Simulation summary

| formula | symmetry | method | a [Å] | c [Å] |
|---|---|---|---|---|
| Ge2STe | R3m | PBEsol | 3.970 | 19.70 |